Simulation summary

compound	space group	theory	lattice constant a [Å]	lattice constant c [Å]	density [g/cm³]	mean distance to the nearest neighbour [Å]	mean distance from Si to its 4 nearest neighbours [Å]
Sn2PbSi	I-42d	r2SCAN	6.393	12.63	6.083	2.694	2.624